Simulation summary

In experiments on CrN (Fm-3m), the formation enthalpy is -117.15 kJ/mol (single crystal, 298.15 K, equilibrium nitrogen pressures).
Task: estimate the PBEsol result for chromium(III) nitride (CrN) in P-6m2.
Answer: enthalpy of formation -0.76 eV atom⁻¹

Task: estimate the r²SCAN+rVV10 result for In2Po3 in Imm2.
Answer: enthalpy of formation -0.25 eV atom⁻¹

Q: What does r2SCAN give for Mg4AgSn in C2/c?
A: The enthalpy of formation is -0.12 eV atom⁻¹.

Task: estimate the BEEF-vdW result for ordered Cd0.2Hg0.8Se0.6S0.4 in P1.
Answer: enthalpy of formation -0.18 eV atom⁻¹